DFT results

Within DFT-r2SCAN, VBaKO4 (Pnma) is found to have a magnetic moment of 0.00 μB per formula unit.
NaNiGaF6 (P42nm) was studied in r2SCAN+U, where its magnetic moment equals 0.00 μB per formula unit.
NiNaCsO2 (C2/m) was studied in PBE+U, where its magnetic moment equals 0.00 μB per formula unit.
InAsS (P3m1) was studied in optB86b-vdW, where its magnetic moment equals 0.00 μB per formula unit.